Formula, Symmetry, System, Theory, Photoluminescence linewidth at 300 K for recombination of a conduction-band electron with the defect in charge state 0 [eV]
monoclinic Ga2TeS2, #9, "Co_{Ga}, on the 4a site, fractional coordinates 0, 0.07, 0", r²SCAN+rVV10 with HSE06 band edges, 0.26